First-principles data

Compound, Space group, Theory, Result
Ag2VO(P2O7), "P21/c, no. 14", r2SCAN+U, c-axis electron effective mass 5.0 m₀
Cs3Nd2BiSe6, "C2/m, no. 12", r2SCAN+rVV10, electron effective mass at 4° from the normal to the ab plane 0.56 m₀; effective electron mass in the b direction 0.64 m₀; me* (4° from [100]) 0.68 m₀